Calculated properties

Calculations on RbLaF4 in Pnma with HSE yield a HSE06 BTE lattice thermal conductivity κL in the best-conducting direction at 300 K of 2.27 W/(m·K). Calculations on HfSnO4 in P2_12_12, orthorhombic with HSE yield a HSE06 BTE lattice thermal conductivity κL in the best-conducting direction at 300 K of 16.02 W/(m·K). With HSE, we obtain for Cs4Cu2Cd5S8 in C2, monoclinic (temperature: 300) a HSE06 BTE lattice thermal conductivity κL in the best-conducting direction at 300 K of 0.51 W/(m·K), an average isotopically pure lattice thermal conductivity at 300 K (BTE, HSE06) of 0.45 W/(m·K), a relative contribution of four-phonon processes to the scattering of heat-carrying modes at 300 K, from the Boltzmann transport equation with HSE06 of 23.3 %, a phonon mean-free-path at a normalised accumulated thermal conductivity of 0.5 at 300 K (Peierls–Boltzmann equation, HSE06) of 4.6 nm, a κ_lat (a axis, 300 K, HSE06 BTE) of 0.51 W/(m·K) and a HSE06 κph(300 K) along the crystallographic c axis from the Peierls–Boltzmann equation of 0.38 W/(m·K).